Calculated properties

crystal & space group & functional & remark & energy relative to the I-4m2 order [meV/atom] \\
\hline
indium gallium aluminum antimonide (In$_2$Ga$_2$AlSb$_5$) & C222, #21 & PBEsol & doubtful: it relaxed to a cell whose proportions differ from the given one's by over 8% & -0.179 \\